DFT results

* hexagonal Be3ScN3 (No. 194): r2SCAN, harmonic, at constant volume harmonic heat capacity at 298 K by r2SCAN 105.0 J/(mol K)
* orthorhombic Zn2VN3 (No. 36): r2SCAN, harmonic, at constant volume harmonic heat capacity at 298 K by r2SCAN 109.8 J/(mol K)
* Ni3RhAl4 (P4/mmm): r2SCAN, harmonic, at constant volume harmonic heat capacity at 298 K by r2SCAN 176.8 J/(mol K)
* tetragonal CaZrV2O8 (No. 119): r2SCAN, harmonic, at constant volume harmonic heat capacity at 298 K by r2SCAN 220 J/(mol K)
* tetragonal Y2Ru (No. 140): r2SCAN, harmonic, at constant volume harmonic heat capacity at 298 K by r2SCAN 72.6 J/(mol K)
* hexagonal CeNiAl (No. 189): r2SCAN, harmonic, at constant volume harmonic heat capacity at 298 K by r2SCAN 70.2 J/(mol K)
* monoclinic ZrO2 (No. 12): r2SCAN, harmonic, at constant volume harmonic heat capacity at 298 K by r2SCAN 57.3 J/(mol K) [experiment: ZrO2 (phase not stated): heat capacity = 56.1 J/(mol K) (298 K)]
* tetragonal Zr5Ge4 (No. 92): r2SCAN, harmonic, at constant volume harmonic heat capacity at 298 K by r2SCAN 210.6 J/(mol K)
* rock-salt ThN (Fm-3m): r2SCAN, harmonic, at constant volume harmonic heat capacity at 298 K by r2SCAN 44.8 J/(mol K) [experiment: heat capacity = 45.2 J/(mol K) (298 K)]
* tetragonal CaWO4 (No. 88): r2SCAN, harmonic, at constant volume harmonic heat capacity at 298 K by r2SCAN 112.2 J/(mol K) [experiment: heat capacity = 113.3 J/(mol K) (tetragonal, 293 K)]
* Rh2TlAl (P4/mmm): r2SCAN, harmonic, at constant volume harmonic heat capacity at 298 K by r2SCAN 93.6 J/(mol K)
* orthorhombic Pd3Te2 (No. 63): r2SCAN, harmonic, at constant volume harmonic heat capacity at 298 K by r2SCAN 122.0 J/(mol K)
* orthorhombic Tm2AlTe (No. 63): r2SCAN, harmonic, at constant volume harmonic heat capacity at 298 K by r2SCAN 95.2 J/(mol K)
* Y4HfN5 (I4): r2SCAN, harmonic, at constant volume harmonic heat capacity at 298 K by r2SCAN 204 J/(mol K)
* orthorhombic Mn3FeGe2 (No. 72): r2SCAN, harmonic, at constant volume harmonic heat capacity at 298 K by r2SCAN 139.8 J/(mol K)
* orthorhombic BaZnOSe (No. 63): r2SCAN, harmonic, at constant volume harmonic heat capacity at 298 K by r2SCAN 92.0 J/(mol K)
* LiPd7As2 (I4/mmm): r2SCAN, harmonic, at constant volume harmonic heat capacity at 298 K by r2SCAN 236 J/(mol K)
* tetragonal LaIrGe (No. 109): r2SCAN, harmonic, at constant volume harmonic heat capacity at 298 K by r2SCAN 72.3 J/(mol K)
* tetragonal Sr2OTe (No. 129): r2SCAN+rVV10, harmonic, at constant volume harmonic heat capacity at 298 K by r2SCAN 92.8 J/(mol K)
* CsRb11(OCN)12 (C2): r2SCAN, harmonic, at constant volume harmonic heat capacity at 298 K by r2SCAN 883 J/(mol K)
* Hf2WSi2 (P4/mbm), element: Hf: r2SCAN, harmonic, at constant volume harmonic heat capacity at 298 K by r2SCAN 110.5 J/(mol K)
* tetragonal MgBeTe2 (No. 122): r2SCAN+rVV10, harmonic, at constant volume harmonic heat capacity at 298 K by r2SCAN 88.8 J/(mol K)
* orthorhombic NaTaO3 (No. 62), element: Na: r2SCAN, harmonic, at constant volume harmonic heat capacity at 298 K by r2SCAN 99.5 J/(mol K)
* KSr2Ta3O9 (P-3m1): r2SCAN, harmonic, at constant volume harmonic heat capacity at 298 K by r2SCAN 300 J/(mol K)